formula & space group & functional & result \\
\hline
rubidium tin oxide Rb$_{2}$SnO$_{2}$ & #19 & r²SCAN & volume of the conventional unit cell (Z = 4) 488.2 Å³ \\
Ca$_{3}$GeCl$_{3}$ & #221 & PBEsol & volume of the unit cell (Z = 1) 186.6 Å³; volume per atom 26.66 Å³ \\